Cs2PdBr4 (C2/m); r²SCAN; D_calc 3.96 g/cm3; decomposition energy ΔE_d (compound minus competing phases) 28 meV/atom; cohesive energy (E_coh) 2.91 eV atom⁻¹
triclinic CrThP2O8 (P-1); r²SCAN+U; D_calc 5.59 g/cm3; decomposition energy ΔE_d (compound minus competing phases) 47 meV/atom
cubic NiRb2Br6 (Fm-3m); r²SCAN+rVV10; D_calc 4.50 g/cm3; cohesive energy (E_coh) 2.78 eV atom⁻¹
NaVCl3 (Cmcm); r²SCAN+U+rVV10; D_calc 2.49 g/cm3; decomposition energy ΔE_d (compound minus competing phases) 128 meV/atom
trigonal Lu3H3Te2Se (P3m1); vdW-DF-cx; D_calc 9.37 g/cm3; decomposition energy ΔE_d (compound minus competing phases) 35 meV/atom
tetragonal RhCs3Cl2F4 (I4/m); r²SCAN+rVV10; D_calc 4.35 g/cm3; decomposition energy ΔE_d (compound minus competing phases) 56 meV/atom; cohesive energy (E_coh) 3.76 eV atom⁻¹
cinnabar (HgS) (P3221); r²SCAN+rVV10; D_calc 8.11 g/cm3; decomposition energy ΔE_d (compound minus competing phases) -158 meV/atom; cohesive energy (E_coh) 2.15 eV atom⁻¹ [experimental value: density = 8.1 g/cm³ (trigonal, red, 293 K); HgS (phase not stated): cohesive energy = 398.3 kJ/mol, or 2.064 eV per atom (298 K)]
monoclinic Ti3Nd2O9 (C2/m); r²SCAN; D_calc 5.57 g/cm3
trigonal Zn5CuLi3 (P-3m1); r²SCAN; D_calc 5.08 g/cm3; decomposition energy ΔE_d (compound minus competing phases) 24 meV/atom; cohesive energy (E_coh) 1.95 eV atom⁻¹; electronic DOS g(E_F) 0.37 per eV per atom
monoclinic NeHg2SbF6 (P2/m); r²SCAN+rVV10; D_calc 5.93 g/cm3; decomposition energy ΔE_d (compound minus competing phases) 37 meV/atom; cohesive energy (E_coh) 2.77 eV atom⁻¹; electronic DOS g(E_F) 0.04 per eV per atom
monoclinic MnNiLi2O4 (P2/m); r²SCAN+U; D_calc 4.62 g/cm3; decomposition energy ΔE_d (compound minus competing phases) 38 meV/atom
rhombohedral AlCo3Sc2 (R32); r²SCAN; D_calc 5.57 g/cm3; decomposition energy ΔE_d (compound minus competing phases) 24 meV/atom; cohesive energy (E_coh) 4.66 eV atom⁻¹; electronic DOS g(E_F) 0.67 per eV per atom
tetragonal BiSn5Ce2 (I4/mmm); r²SCAN; D_calc 8.23 g/cm3; decomposition energy ΔE_d (compound minus competing phases) 43 meV/atom; cohesive energy (E_coh) 3.84 eV atom⁻¹; electronic DOS g(E_F) 0.73 per eV per atom
Li2PbBi (Fm-3m); r²SCAN+rVV10; D_calc 7.90 g/cm3; decomposition energy ΔE_d (compound minus competing phases) 53 meV/atom; cohesive energy (E_coh) 2.59 eV atom⁻¹; electronic DOS g(E_F) 0.36 per eV per atom
orthorhombic PaLiO3 (Pmmn); r²SCAN; D_calc 7.99 g/cm3; cohesive energy (E_coh) 6.66 eV atom⁻¹
chalcopyrite MgSiAs2; r²SCAN+rVV10; D_calc 3.62 g/cm3; decomposition energy ΔE_d (compound minus competing phases) -21 meV/atom; cohesive energy (E_coh) 3.60 eV atom⁻¹